Calculated properties

cubic dipotassium sodium aluminum hexafluoride [Fm3̄m, no. 225] by PBE => net magnetization 0.00 μB/atom
Ca defect in Ga₂₅In₁₁N₃₆ (layer thickness 10 nm) by VASP (PBE+U) => defect level above the VBM 0.4759 eV, log10 of the trap-assisted (SRH) recombination lifetime -3.90 s, base-10 logarithm of the internal quantum efficiency at 10 A·cm⁻² 1.92 %
tetragonal cadmium indium selenide [P4̄2m, no. 111] by r2SCAN+rVV10 => electron density-of-states effective mass 0.15 m₀, electron effective mass in the lightest direction 0.15 m₀, maximum directional electron effective mass 0.17 m₀, splitting between the lowest and next conduction bands at the conduction band minimum 1.42 eV, hole density-of-states effective mass 3.59 m₀, lowest hole effective mass in any crystal direction 0.83 m₀; vs expt.: electron mass = 0.15 m_e (α, 300 K, thermoelectric power)
cubic Li₂CuPb [F4̄3m, no. 216] by r2SCAN => formation energy per atom -0.24 eV/atom
tetragonal ordered Cs₀.₅Li₀.₅Br [P4/nmm, no. 129] by r2SCAN => net magnetization 0.00 μB/atom
SrCuP [P63/mmc] by HSE06 => theoretical E_gap 0.36 eV
SiSn [P63mc], +0.75% biaxial strain in the (0001) plane by PET-OMAD-S (machine-learned potential) => volume per atom 27.2 A^3/atom
tetragonal LuCu₂Si₂ [I4/mmm, no. 139] by PBEsol => elastic modulus C33 231.2 GPa, elastic modulus C44 92.70 GPa, Poisson's ratio from the Hill-averaged bulk and shear moduli 0.259, vL (polycrystal) 5.373 km s⁻¹, polycrystalline shear wave velocity 3.064 km s⁻¹, Debye temperature ΘD from the average sound velocity 412.7 K; vs expt.: Debye temperature = 376 K (polycrystal, calorimetric, from low-temperature T^3 term, low-temperature specific heat)
orthorhombic Pt₅Al₃ [Pbam, no. 55] by r2SCAN => rms group velocity of electrons at the Fermi energy 4.97 10⁵ m/s
hexagonal (SF₃)(AsF₆) [P6₃, no. 173] by r2SCAN+D4 => theoretical direct gap Eg^dir 6.19 eV
orthorhombic Ti₂NiN [Cmcm, no. 63] by r2SCAN => rms group velocity of electrons at the Fermi energy 2.63 10⁵ m/s, maximum-to-minimum plasma frequency ratio 1.19
CsAgPbF6 [P312] by r2SCAN => density 4.59 g/cm3, formation energy with respect to competing phases 46 meV per atom, cohesive energy 3.43 eV/atom
hexagonal MgCu₂Al [P6₃/mmc, no. 194] by r2SCAN => net magnetization 0.00 μB/atom
orthorhombic Ba₂RhIr₃ [Pmna, no. 53] by r2SCAN => maximum local magnetic moment 0.32 μ_B, spontaneous magnetization 0.11 T, magnitude of the spin polarisation of the Fermi-level density of states 22 %, energy of the lowest non-ferromagnetic order relative to the ferromagnetic state 6.3 meV per magnetic atom
Cs2Bi4S7 [C2/m] by r2SCAN+rVV10 => formation energy per atom -0.77 eV/atom
monoclinic ordered Ga₀.₂₅Al₀.₇₅As₀.₅Sb₀.₅ [Pm, no. 6] by SevenNet-0 (machine-learned potential) => GH 21.21 GPa, Young's modulus E in the Hill approximation 56.09 GPa, Poisson's ratio from the Hill-averaged bulk and shear moduli 0.322, hardness (Vickers, empirical estimate) 3.203 GPa, vL (polycrystal) 4.358 km s⁻¹, polycrystalline shear wave velocity 2.233 km s⁻¹
NaAg4Mn2Cl12 [P2/m] by r2SCAN+U+rVV10 => density 3.60 g/cm3, formation energy with respect to competing phases 41 meV per atom, N(EF) 0.38 per eV per atom
cubic Cs₂PtH₆ [Fm3̄m, no. 225] by HSE06 => theoretical direct gap Eg^dir 4.86 eV
trigonal LaAl₂Ge₂ [P3̄m1, no. 164] by r2SCAN => line resistivity at 8 nm linewidth and 300 K (square cross-section, r2SCAN) 29.4 μΩ-cm
HgSb4Se7 [C2/m] by r2SCAN+rVV10 => density 6.26 g/cm3, formation energy with respect to competing phases 22 meV per atom, cohesive energy 2.83 eV/atom
LiBaCl3 [C2221] by r2SCAN+rVV10 => formation energy per atom -2.63 eV/atom
In2GaPAs2 [Imm2], Cd substituting for In (next to 4 As), 1 in 10 by PBE => a 4.180 Å, cell parameter along the b axis 4.202 Å, lattice parameter c 18.04 Å, mean dopant–neighbour distance over the 4 closest atoms 2.632 Å, relative change in volume per atom -0.689 %
tetragonal ordered Zr₀.₅Ti₀.₅NbN₂ [I4̄m2, no. 119] by PBEsol => lowest Γ-point phonon frequency excluding acoustic modes (imaginary reported as negative) 139.7 cm^-1
orthorhombic TlBi₃O₄Br₂ [Amm2, no. 38] by r2SCAN => formation energy per atom -1.23 eV/atom
C15 ZrMo₂ [Fd3̄m, no. 227], at 10 GPa by PBEsol => electron-phonon coupling strength λ 0.292, electron MFP at 300 K 9.930 nm
hexagonal cobaltous oxide [P6₃mc, no. 186] by r2SCAN+U => maximum local magnetic moment 2.45 μ_B, spontaneous magnetization 0.00 T, energy of the lowest non-ferromagnetic order relative to the ferromagnetic state -74 meV per magnetic atom; vs expt.: CoO (rock salt, Fm-3m): ordered moment = 3.7 μB (for Co)
monoclinic barium selenite [P2₁/m, no. 11] by HSE06+D3 => theoretical E_gap 5.28 eV
tetragonal Nb₂RuH [I4/mcm, no. 140] by anisotropic Eliashberg theory in PBEsol => superconducting transition temperature from anisotropic Eliashberg theory 11.5 K
B3 beryllium monosulfide by PET-OMAD-S (machine-learned potential) => orientation-averaged phonon thermal conductivity at 300 K 203.9 W/(m·K), average lattice thermal conductivity of the isotopically pure crystal at 300 K 226.1 W/(m·K)
bcc elemental rubidium by PBEsol => compression modulus 3 GPa; vs expt.: bulk modulus = 2.6 GPa (cubic, 298 K)
monoclinic LiAl₂Br₆Cl [P2₁, no. 4] by r2SCAN+rVV10 => density 2.87 g/cm3, formation energy with respect to competing phases 50 meV per atom, cohesive energy 3.32 eV/atom
cubic LiHfRhSn [F4̄3m, no. 216] by r2SCAN => net magnetization 0.00 μB/atom